First-principles data

Si2GeO6 [C2] by MACE-MPA-0+D3(BJ) (machine-learned potential) → unit cell volume 233.7 Å³, number of formula units Z 2, volume per atom 12.99 Å³
Cd2HfSnO6 [R3] by MACE-MPA-0 (machine-learned potential) → conventional cell volume (hexagonal axes) 387.5 Å³, number of formula units Z 3
Bi2SiO4(SO4) [I-4] by r2SCAN+rVV10 → unit cell volume 283.2 Å³, number of atoms in the cell 24, volume per atom 11.80 Å³
LiCaP [Pnma] by r2SCAN → unit-cell volume 228.1 Å³, number of atoms in the cell 12
CdZnSi2As4 [I-4] by r2SCAN+rVV10 → cell volume V (16 atoms) 359.2 Å³
In3PAs2 [P3m1] by rSCAN → cell volume V (Z = 1) 165.1 Å³
Sc3GaSe4Te2 [C2] by PET-OMAD-S (machine-learned potential) → volume of the conventional unit cell 514.6 Å³, number of atoms in the cell 20
ZrOSe [P4/nmm] by vdW-DF-cx → conventional cell volume 99.06 Å³, number of formula units Z 2